[DFT (r2SCAN)] SrSn5 [#71]: interband ε2 (0.5 eV) = 101, interband ε2 (0.75 eV) = 64, interband ε2 (1 eV) = 53, interband ε2 (1.25 eV) = 40, interband ε2 (1.5 eV) = 35, interband ε2 (2 eV) = 20
[r2SCAN+rVV10 and r2SCAN] MgHg2S3 [#36]: strongest infrared line = 217 cm-1, strongest infrared line's intensity = 348 km/mol, total infrared intensity = 2161 km/mol, highest polar longitudinal frequency = 379 cm-1
[DFT (r2SCAN)] ordered Pd3Ga0.5Al0.5 [#65]: interband ε2 (3 eV) = 12, interband ε2 (5 eV) = 6.6
[DFT (r2SCAN)] K2HOCl [P21/m]: lowest optical phonon at the zone centre (negative if imaginary) = 56.90 cm⁻¹, mean electronic relative permittivity = 2.276, long-wavelength refractive index (mean over directions) = 1.509